C10H10Au2Cl2N2O2 (space group P-1)
functional: r²SCAN+D3(BJ)
cell volume: 701.7 Å³
number of atoms in the cell: 56

Mg₂Cd₂S₃Te (space group P3m1, No. 156)
functional: PET-OMat-S (machine-learned potential)
volume of the conventional unit cell: 215.7 Å³
number of formula units Z: 1

Mo4S3Se4Te (space group Pm)
functional: GFN1-xTB (tight binding)
remark: doubtful: it relaxed to a cell whose proportions differ from the given one's by over 8%
unit-cell volume: 229.5 Å³
number of atoms in the cell: 12
volume per atom: 19.12 Å³

Pt₁₂In₃Bi (space group P4/mmm, No. 123)
functional: r2SCAN
unit-cell volume: 264.2 Å³
number of formula units Z: 1
volume per atom: 16.51 Å³

Ir4Cu2B3 (space group Amm2)
functional: PBE
unit cell volume: 207.0 Å³
number of formula units Z: 2
volume per atom: 11.50 Å³

TaVN3 (space group Pnma)
functional: r2SCAN
unit cell volume: 181.4 Å³
number of formula units Z: 4

TiZr₂Zn₃ (space group P4/mmm, No. 123)
functional: HSE06
volume of the unit cell: 104.6 Å³
number of formula units Z: 1

CsBaSb (space group P4/nmm, No. 129)
functional: r²SCAN+rVV10
conventional cell volume: 309.4 Å³
number of formula units Z: 2